Calculated properties

PBE run on B2AlP2As in P3m1 finished: conventional cell volume (Z = 1) = 89.38 Å³
r2SCAN run on TiRu2Be in Fm-3m finished: unit-cell volume (Z = 4) = 202.9 Å³
r2SCAN run on Sc10Sn3Te3 in P-62m finished: volume of the unit cell (16 atoms) = 368.8 Å³
r²SCAN+rVV10 run on La2WO5(O2) in I4/mcm finished: conventional cell volume (40 atoms) = 637.6 Å³